* Y2SnI2 (R-3m, rhombohedral): r2SCAN+rVV10 cell volume V (hexagonal axes, Z = 3) 525.1 Å³, volume per atom 35.01 Å³
* Ra5Ga6O14 (Cmc21, orthorhombic): HSE06 cell volume V (Z = 4) 1706 Å³, volume per atom 17.06 Å³
* RhTiTe (F-43m, cubic): PBE cell volume V (Z = 4) 238.2 Å³
* Ir2Pt3Al2P (P-42m, tetragonal): PBE cell volume V 237.9 Å³, number of formula units Z 2
* Zr8MnGa2 (Immm, orthorhombic): r2SCAN cell volume V 449.9 Å³, number of formula units Z 2
* V2Ru3In (P4/mmm, tetragonal): rev-vdW-DF2 cell volume V (Z = 1) 87.59 Å³
* Ga2Al3P5 (I-4m2, tetragonal): PBE cell volume V 417.2 Å³, number of formula units Z 2
* In2PAs (Pca21): PET-MAD-S 1.6 (machine-learned potential) cell volume V 397.8 Å³, number of formula units Z 4, volume per atom 24.87 Å³
* ordered Si0.75Ge0.25O2 (P-4m2, tetragonal): rigid-ion Morse (force field) cell volume V (12 atoms) 215.1 Å³
* KBi2SbO6 (R3, rhombohedral): r2SCAN cell volume V (hexagonal axes) 472.5 Å³, number of atoms in the cell 30
* GaS (gallium(II) sulfide) (Pnnm, orthorhombic): PBEsol cell volume V 159.2 Å³, number of atoms in the cell 8, volume per atom 19.90 Å³
* Ba2TlSbO6 (Fm-3m, cubic): r2SCAN cell volume V 597.5 Å³, number of formula units Z 4, volume per atom 14.94 Å³
* Al2Ga2PAs3 (Pmm2, orthorhombic): r2SCAN cell volume V 177.6 Å³, number of formula units Z 1
* TiF (titanium monofluoride) (R-3m, rhombohedral): rVV10 cell volume V (hexagonal axes) 160.7 Å³, number of atoms in the cell 12, volume per atom 13.40 Å³
* tetragonal scheelite bismuth orthovanadate: SevenNet-l3i5 (machine-learned potential) cell volume V 315.7 Å³, number of atoms in the cell 24
* Na4Au2PAs (Amm2): PBEsol+D3(BJ)-ATM+SOC cell volume V 324.4 Å³, number of atoms in the cell 16